Calculated properties

## IrMnZn4 (space group C2/m)
DFT-LDA results
net moment: 0.00 μB/formula unit

## BaF3O2 (space group P-1)
r2SCAN+rVV10 results
net magnetic moment: 0.00 μB per formula unit

## BiC3Ti4 (space group P6_3/mmc)
DFT (r2SCAN) results
total spin moment: 0.00 μB/formula unit

## FeMnNi4Pt2 (space group Pmmm)
DFT-LDA results
remark: another spin order may be lower
magnetic moment per formula unit: 8.92 μB